Computed values

A cobalt atom occupying a magnesium lattice site in LiNbO3-type magnesium metatitanate was studied in HSE06 hybrid DFT, where its transition level above valence band (0/-1) equals 4.67 eV and its transition level below conduction band (0/-1) equals 0.44 eV. CdZr (P4/nmm) was studied in r2SCAN meta-GGA, where its phonon-limited resistivity at 300 K along the best direction in r2SCAN, with any correction for spin-orbit coupling equals 25.30 μΩ cm. cesium hexatantalate (I4/m) (temperature: 300 K) was studied in r2SCAN meta-GGA, where its lattice thermal conductivity within one 100 nm grain (a) equals 0.45 W/(m K), its lattice thermal conductivity within one 100 nm grain (b) equals 0.45 W/(m K) and its lattice thermal conductivity within one 100 nm grain (c) equals 0.46 W/(m K). Within r2SCAN meta-GGA, Heusler InZrNi2 is found to have a mean linear thermal expansion at 300 K of 12.5 ppm/K, a mean linear thermal expansion from 300 to 1000 K of 12.9 ppm/K, a fully quasi harmonic thermal expansion at 300 K of 13.5 ppm/K, an electrons part of thermal expansion of 0.1 ppm/K, a mean Gruneisen parameter at 300 K of 2.15 and a thermal pressure at 300 K of 5.6 MPa/K. Within PBEsol+DMFT at 600 K, Ga4CrV7N4 (P6_3mc) (double counting: following, bands: pbesol, kelvin: 600) is found to have a magnetic ions' share of the states at the poorer edge of the gap by DMFT, taken as 0 if there is no gap or a wide band sets it of 0.00 %. MnRb2O3 (Cmcm) (temperature: 300 K) was studied in r2SCAN+U, where its lattice thermal conductivity equals 2.1 W/(m K), its isotopically pure lattice thermal conductivity equals 2.1 W/(m K), its lattice thermal conductivity in 100 nm grains equals 1.9 W/(m K), its lattice thermal diffusivity equals 1.0 mm²/s, its isochoric heat capacity equals 2.06 MJ/(m³ K) and its heat capacity weighted anharmonic linewidth percent of frequency equals 4.7. Within r2SCAN meta-GGA, C on Al's site next to Cl on O's site in alpha-Al2O3 (R-3c) (remark: C_Al–Cl_O can rearrange into a lower defect) is found to have a transition level above valence band (+2/+1) of 3.09 eV and a transition level above valence band (+1/0) of 3.85 eV. Within r2SCAN meta-GGA, AuCeO (P4/nmm) is found to have a site moments (Ce) of 0.79 μB. Within r2SCAN meta-GGA, the (110) facet of HgMg2As2 (Ibca) (remark: may be polar) is found to have a surface energy of 0.61 J/m2. Within r2SCAN meta-GGA, a random alloy of LuNb0.9Ta0.1O4 (C2/c) is found to have a volume of 11.8 Å³/atom. Within r2SCAN meta-GGA, Fr3BiF8 (P63mc) is found to have a mean Bader charge (Fr) of 0.95 e, a mean Bader charge (Bi) of 3.00 e and a mean Bader charge (F) of -0.73 e. Sn2TiSc3N2 (P3m1) was studied in WC, where its density of states within about 0.2 eV of the Fermi level equals 0.403 states/eV per atom. Within DFT (PBEsol), the (100) facet of Ga5PSb4 (Imm2) (6.3 Å thin film) is found to have a surface electron affinity of 4.75 eV. Pd4La3As4 (Immm) was studied in r2SCAN meta-GGA, where its mean Bader charge (La) equals 1.62 e, its mean Bader charge (Pd) equals -0.54 e and its mean Bader charge (As) equals -0.68 e. Within DFT (PBEsol), LaAuO (P4/nmm) is found to have a volume of 19.9 Å³/atom. Within HSE06+SOC, PbS3 (P21/m) is found to have a undoped Seebeck coefficient with scattering by density of states (300 K) of -86 μV/K, a undoped Seebeck coefficient with scattering by density of states (600 K) of 18 μV/K and a undoped Seebeck coefficient with scattering by density of states (900 K) of 37 μV/K.